First-principles data

Ag₂Nb(S₂)(P₂S₆) in Pnma, #62
functional: revTPSS
remark: it relaxed far from the starting structure
cell volume: 2233 Å³
number of atoms in the cell: 104
volume per atom: 21.47 Å³

YOI (yttrium oxide iodide) in P4/nmm, #129
functional: PBE+D3(BJ)
unit cell volume: 139.4 Å³
number of formula units Z: 2
volume per atom: 23.23 Å³

Cu₂SnS₃ (dicopper tin trisulfide) in Cmc2₁, #36
functional: PBEsol+D3
cell volume: 460.8 Å³
number of atoms in the cell: 24

IrAs₃ (iridium triarsenide) in Im3̄, #204
functional: BLYP
volume of the unit cell (Z = 8): 669.8 Å³

stannite Cu2ZnGeSe4 in I-42m
functional: DFT-r2SCAN
volume of the conventional unit cell (Z = 2): 348.6 Å³

Ag₃Pd intermetallic in Pm3̄m, #221
functional: DFT (LDA)
unit cell volume (Z = 1): 62.05 Å³

SiGe in R3̄m, #166
functional: AM05
unit cell volume (hexagonal axes): 258.3 Å³
number of formula units Z: 6

Ag4Cd in Immm
functional: DFT-PBEsol
cell volume V: 172.0 Å³
number of atoms in the cell: 10

Zr₄CN in Cmmm, #65
functional: DFT-r2SCAN
volume of the unit cell: 199.7 Å³
number of atoms in the cell: 12

ThPd intermetallic in Cmcm, #63
functional: DFT-r2SCAN
volume of the unit cell: 197.5 Å³
number of atoms in the cell: 8

In3AlSbAs3 in Pmm2
functional: DFT-PBE
volume of the unit cell: 237.4 Å³
number of formula units Z: 1

lithium nickel uranium selenide LiNiUSe₃ in P2₁/m, #11
functional: DFT-r2SCAN
cell volume: 256.3 Å³
number of atoms in the cell: 12